Computed values

## Al2CoLa3O9 (P-3m1, #164)
r²SCAN+U results
Al NQCC (absolute value): 0.191 MHz
highest NQR transition frequency for Al: 0.057 MHz

## U3K3GeS8 (R-3m, #166)
HSE06 results
calculated energy gap: 0.7 eV

## RuSeS (Pmn21)
r²SCAN results
E_hull: 44 meV atom⁻¹
cohesive energy per atom: 4.50 eV atom⁻¹
ρ_calc: 6.96 g/cc

## BaSc2Si3O10 (P21/m), K on Ba's site
r²SCAN with HSE06 band edges results
remark: further charges may be stable
0–0 transition energy for electron capture starting from charge state 0: 5.42 eV
reorganisation energy λ for electron capture by a centre of charge 0: 1.36 eV
avg. phonon energy (e⁻ capture at q = 0): 75 meV
Huang–Rhys factor (lower bound) for electron capture in the 0 charge state: 18.2
classical electron capture barrier for charge state 0: 3.04 eV
luminescence band maximum for radiative capture of an electron by the defect with charge 0: 4.06 eV

## Ga2TiF6 (C2/m)
r²SCAN+U+rVV10 results
Ti NQCC (absolute value): 12.5 MHz
highest NQR transition frequency for Ti: 2.53 MHz

## Sn3InSr4 (Pmm2, #25)
r²SCAN results
In 5s PDOS per atom integrated over occupied states: 1.5
In 5s-band center vs. EF (occupied states): -5.22 eV
In 5p PDOS per atom integrated over occupied states: 2.8
In 5p-band center vs. EF (occupied states): -1.45 eV
Sn 5s PDOS per atom integrated over occupied states: 1.6
Sn 5s-band center vs. EF (occupied states): -7.24 eV

## Al2ZnAu2Y (P-3m1, #164)
r²SCAN results
mean Bader basin volume V_Bader of Y: 15.9 Å³
mean Bader basin volume V_Bader of Au: 31.5 Å³
mean Bader basin volume V_Bader of Zn: 14.4 Å³
mean Bader basin volume V_Bader of Al: 9.2 Å³

## Ba0.5Pb0.5Hf0.25Ti0.75O3/PbTiO3, strained to PbTiO3 (001)
a dielectric-dependent hybrid+SOC results
remark: this method failed a lab check: barrier for electrons
conduction-band offset (PbTiO3 minus Ba0.5Pb0.5Hf0.25Ti0.75O3): 0.018 eV

## N3H12O7P (R3c, #161)
r²SCAN+rVV10 results
electron DOS effective mass: 1.8 m₀
effective density of states in the conduction band at 300 K: 6.1e+19 cm⁻³
ΔE to next CB: 0.38 eV
hole effective mass mh*: 7.9 m₀
hole DOS mass mdh: 10 m₀
effective DOS Nv (T = 300 K): 8.5e+20 cm⁻³

## MgLi2SiS4 (I-4, #82), (001) plane strained biaxially by -2%
HSE06 results
unit-cell parameter a: 5.473 Å
lattice parameter c: 10.62 Å
ρ_calc: 2.030 g/cc
average nearest-neighbor distance ⟨dNN⟩: 2.240 Å
smallest first-neighbour distance of silicon: 2.126 Å
maximum first-shell Si–neighbour separation r_max: 2.126 Å

## ZrSiC2 (P3m1, #156), +2% biaxial strain in (0001), no Poisson relaxation
PBEsol results
calculated energy gap: 0.5 eV

## Al5Mo (R32, #155)
PBEsol+DMFT results
largest paramagnetic-state d-shell local moment at long times: 0.092 μ_B
max. d-shell μ_inst: 1.722 μ_B
quasiparticle mass renormalization: 1.048

## V3ZnMgPb2KO12 (Ibca, #73)
Boltzmann equation in r²SCAN+U results
fraction of the lattice thermal conductivity from wave-like tunneling at 300 K in r2SCAN with a Hubbard U correction: 70 %
ratio of κph along the most conductive direction to that along the least conductive (300 K, Boltzmann equation, r²SCAN+U): 1.12
lattice thermal conductivity along the least conductive direction at 300 K (BTE, r2SCAN+U): 0.91 W m-1 K-1
mean fractional phonon linewidth ⟨Γ/ω⟩ at T = 300 K from r²SCAN+U: 5.9 %
average lattice thermal conductivity at 300 K from the Boltzmann transport equation with r2SCAN+U: 0.97 W m-1 K-1

## BiAgCa (F-43m, #216)
PET-OMAD-S (machine-learned potential) results
remark: without LO-TO splitting
highest optical phonon frequency at Γ: 170 cm⁻¹

## CaAg2O4 (I41/a), Ca on Ag's site
HSE06 results
trap level Et − Ev (0/−): 1.07 eV
trap depth Ec − Et (0/−): 1.41 eV

## Al5N2Sb2P (Cm, #8)
PBEsol results
atomic volume: 18 Å³/atom

## Mn4CrF10 (R-3m)
r²SCAN+U results
hole effective mass mh* in the (001) plane: 3.2 m₀

## Cu2BaSiSe3S (P1, #1)
HSE06 results
calculated energy gap: 2.1 eV

## Pt4Sr2GeAs3 (P-4m2, #115)
r²SCAN results
ρλ product along the least favorable axis: 31.3 ×10⁻¹⁶ Ω m²

## Rb2PbZn2Se4 (C2/m)
r²SCAN+rVV10 results
average net Bader charge per Rb atom: 0.80 e
average net Bader charge per Pb atom: 0.95 e
average net Bader charge per Zn atom: 0.78 e
average net Bader charge per Se atom: -1.03 e

## Hg8Cs (I4/mmm, #139)
r²SCAN results
calculated energy gap: 0.0 eV

## BaGeO2S (Cmcm)
HSE06 results
calculated lowest direct bandgap: 4.19 eV
calculated Eg^SOC: 4.17 eV

## Au5Mg6 (Immm, #71)
r²SCAN results
real relative permittivity (n² − k²) at 633 nm: -22
Im(ε) at 633 nm: 14

## cubic perovskite RbHgF3 (Pm-3m)
r²SCAN results
heat of formation: -2.2 eV atom⁻¹

## GaBeBO4 (I212121, #24)
r²SCAN results
ρ_calc: 4.43 g/cc
decomposition energy (negative if stable): 101 meV atom⁻¹
cohesive energy per atom: 5.88 eV atom⁻¹

## Cu2USi2(001) surface (I4/mmm, #139), top layer Si, then U
r²SCAN results
work function: 4.7 eV

## Hf3Te2 (I4/mmm, #139)
rVV10 results
lowest zone-centre optic mode frequency (negative when imaginary): 57.59 cm⁻¹

## Au3RhZr2 (P4mm, #99)
r²SCAN results
shear modulus: 35.5 GPa
Young modulus: 99.6 GPa
Poisson's ratio ν: 0.40
ρ_calc: 13.4 g/cc
hydrostatic bulk modulus: 168 GPa
A^U: 24

## ThSi2 (P6/mmm)
rev-vdW-DF2 results
heat of formation: -0.6 eV atom⁻¹
observed: formation enthalpy = -174.1 kJ/mol (hexagonal, 298 K)

## TmAgTe2 (P-421m)
r²SCAN and r²SCAN+rVV10 results
ε(0): 18

## BaGaBO3F2 (P63/m, #176)
HSE06 results
ε∞: 2.74
refractive index: 1.65
birefringence δ: 0.055
sub-bandgap reflectance: 0.061
electronic polarizability αe: 8.70 Å³ per formula unit

## ZrCs4Te4 (P42/nmc, #137)
r²SCAN+rVV10 results
Zr NQCC (absolute value): 7.53 MHz
highest NQR transition frequency for Zr: 2.26 MHz
electric field gradient Vzz at Te: -3.11 ×10²¹ V/m²
Te quadrupolar asymmetry parameter ηQ: 0.82